Task: estimate the HSE06 result for Ruddlesden-Popper Nd$_4$Ni$_3$O$_{10}$ (space group P2$_1$/c) (remark: 4f levels left out).
Answer: calculated E$_g$ (one spin channel) 4.03 eV

Task: estimate the HSE06 result for C on the O site adjacent to La on the Zr site in ordered Hf$_{0.5}$Zr$_{0.5}$O$_2$ (space group Pc) (ordered alloy) (remark: the host may rearrange around C_O–La_Zr(+3); the host may rearrange around C_O(+4)).
Answer: association energy (positive if bound) for (C$_{O}$-La$_{Zr}$)$^{3+}$ formed from C$_{O}^{4+}$ + La$_{Zr}^{1-}$ 0.98 eV